Simulation summary

Zr<sub>2</sub>RhPd (space group Amm2) by r2SCAN meta-GGA => 44 component of the elastic stiffness tensor in Voigt notation 15.5 GPa, 55 component of the elastic stiffness tensor in Voigt notation 50.4 GPa, 66 component of the elastic stiffness tensor in Voigt notation 67.5 GPa
Pt<sub>2</sub>Au<sub>3</sub>Ag<sub>2</sub>(100) (space group C2/m), slab thickness = 9.5 Å by EAM (force field) => specific surface energy 1.54 J/m2